Computed values

Y3Te2S2 (C2/m) / PBEsol / cell volume V: 400.9 Å³ / number of atoms in the cell: 14 / volume per atom: 28.63 Å³
monoclinic Cu₁₂Hg₅BeIn₁₂S₃₀ (Cm) / r²SCANh / volume of the conventional unit cell (Z = 2): 2598 Å³
half-Heusler LuNiSb (F-43m) / PBE / unit-cell volume: 248.3 Å³ / number of atoms in the cell: 12
Ca2AlNbO6 (Fm-3m) / r²SCAN+D3(BJ)-ATM / volume of the conventional unit cell: 448.0 Å³ / number of formula units Z: 4
AlC (P42/mnm) / r²SCAN+rVV10 / unit cell volume: 91.68 Å³ / number of atoms in the cell: 8 / volume per atom: 11.46 Å³
TiWIrAl (F-43m) / PET-MAD-S 1.6 (machine-learned potential) / unit cell volume: 238.0 Å³ / number of formula units Z: 4 / volume per atom: 14.88 Å³
D019 MoRh₃ (P6₃/mmc) / r2SCAN / cell volume: 112.0 Å³ / number of atoms in the cell: 8
monoclinic Li₅Ag₄AuSc₆In₄O₂₀ (C2/m) / r2SCAN / volume of the conventional unit cell (80 atoms): 981.6 Å³